Calculated properties

r2SCAN+U run on YFeCrO5 (P21/c) finished: electric field gradient Vzz at Y = -5.42 ×10²¹ V/m², Y quadrupolar asymmetry parameter ηQ = 0.65, electric field gradient Vzz at Fe = 5.15 ×10²¹ V/m², Fe quadrupolar asymmetry parameter ηQ = 0.49, electric field gradient Vzz at Cr = -7.52 ×10²¹ V/m², Cr quadrupolar asymmetry parameter ηQ = 0.21
r2SCAN run on LaZnPO (P4/nmm), at 600 K finished: phonon frequency at 50% of cumulative κ_lat (grain size 100 nm) = 80 cm^-1, phonon frequency at 90% of cumulative κ_lat (grain size 100 nm) = 357 cm^-1
r2SCAN run on CdFe2OTe3 (Pmc21) finished: mass density = 4.76 g/cm3, E_hull (compound itself excluded from the hull) = 201 meV/atom, crystal binding energy relative to isolated atoms = 3.28 eV/atom
r2SCAN run on Co3Al3Si4 (Im-3m) finished: maximum phonon energy = 56 meV
HSE06 run on MgV2(PO4)2(OH)2 (P-1) finished: largest sphere-integrated V moment magnitude = 1.56 Bohr magnetons
r2SCAN run on Cs6MgCl8 (Fm-3m) finished: Eg (r2SCAN, no SOC) = 4.88 eV
r2SCAN run on La3Ir2Ga3 (C2/m) finished: average volume of lanthanum atoms by Bader partitioning = 23.3 Å3, average volume of iridium atoms by Bader partitioning = 24.3 Å3, average volume of gallium atoms by Bader partitioning = 24.5 Å3
r2SCAN and HSE06 run on La3MnAlS7 (P63) finished: C11 = 111 GPa, C12 = 38.2 GPa, C13 = 48.0 GPa, C33 = 68.3 GPa, C44 = 36.5 GPa
r2SCAN run on LaIrO5 (P-1) finished: C44 = 62.4 GPa, C55 = 53.9 GPa, C66 = 68.4 GPa, C14 = -21.6 GPa, C15 = -8.7 GPa, C16 = -12.2 GPa
PBEsol+DMFT run on Mn2CuGaN (P4/mmm) (remark: not the ground state) finished: maximum dynamically screened moment of a d shell in the paramagnetic state = 3.005 Bohr magnetons, largest instantaneous d-shell magnetic moment = 3.287 Bohr magnetons
r2SCAN run on Fe2B3 (P63/mmc) finished: closest B–B contact distance = 1.77 Å, minimum Fe–B interatomic distance = 2.04 Å
r2SCAN with HSE06 band edges run on 4H-SiC (P63mc), potassium at the carbon position, 2b site (1/3, 2/3, 0.44) (remark: further charges may be stable) finished: (3+/2+) thermodynamic transition level above the valence band edge = 1.03 eV, (3+/2+) thermodynamic transition level below the conduction band edge = 2.12 eV, (2+/+) thermodynamic transition level above the valence band edge = 1.57 eV, (2+/+) thermodynamic transition level below the conduction band edge = 1.57 eV, (+/0) thermodynamic transition level above the valence band edge = 2.29 eV, (+/0) thermodynamic transition level below the conduction band edge = 0.85 eV
r2SCAN run on ScAlGe2 (I4/mmm) finished: minimum Al–Ge interatomic distance = 2.67 Å, closest Ge–Ge contact distance = 2.77 Å, minimum Sc–Ge interatomic distance = 2.85 Å
r2SCAN run on Pt3InO6 (Cmmm) finished: unscreened plasma energy of the conduction electrons = 2.17 eV, minimum unscreened ħω_p over polarizations = 1.08 eV, solar absorptance at zero transmittance = 69 %, visible transmittance T_vis at a film thickness of 10 nm = 48 %, hyperbolic bandwidth = 0.42 eV, average imaginary part of the interband relative permittivity (800–2500 nm) = 0.93
r2SCAN run on interface between amorphous Ga0.6Ti0.4O1.03N0.44 and GaN (remark: a learned potential made the glass) finished: gate insulator density ρ_ins = 4.525 g/cm3, electronic contribution to the insulator's dielectric constant = 4.851
r2SCAN run on Pd5AgP (P4/mmm) finished: average phonon frequency of the Pd atoms = 135 cm^-1, average phonon frequency of the Ag atoms = 133 cm^-1, average phonon frequency of the P atoms = 269 cm^-1
r2SCAN+rVV10 run on MoTeS (R3m), at 600 K finished: median group velocity of heat-carrying phonons along the direction of highest thermal conductivity = 2.2 km s⁻¹, median τ of heat-carrying phonons along the κ_max direction = 16 ps
r2SCAN run on NiCu6Ge (P4/mmm), (113) slab, spin polarisation off finished: surface energy σ = 1.47 J/m2
r2SCAN run on KLi4Pd3F12 (Im-3) finished: CIELAB lightness L* = 33, CIE 1976 a* coordinate = 0.00, b* value = -3, chroma C* = 3
r2SCAN run on Sc2Pt3Si2 (Pbam), neutral missing platinum atom, 2a position, fractional coordinates 0, 0, 0, platinum-rich environment finished: E_f = 2.94 eV
r2SCAN run on CaHf2WO8 (Cmmm) finished: static k value = 40.3
r2SCAN run on ErIrSn (P-62m) finished: C11 = 209 GPa, C12 = 96.9 GPa, C13 = 117 GPa, C33 = 144 GPa, C44 = 62.6 GPa
HSE06 run on SrAu2As4 (Fddd) finished: calculated minimum vertical gap between the valence and conduction bands = 0.94 eV, calculated E_gap with SO coupling = 0.19 eV
r2SCAN run on wurtzstannite Cu2CdGeS4 finished: κL along the highest-κ direction at 300 K (r2SCAN, BTE) = 4.89 W/m·K, isotopically pure average lattice thermal conductivity at 300 K (r2SCAN, BTE) = 4.52 W/m·K, proportion of heat-carrying phonon scattering due to four-phonon interactions in an r2SCAN BTE calculation at 300 K = 16.0 %, Λ50 at 300 K (phonon BTE, r2SCAN) = 143.0 nm, r2SCAN-BTE κl ∥ a at 300 K = 4.89 W/m·K, κL along b at 300 K (r2SCAN, phonon BTE) = 3.78 W/m·K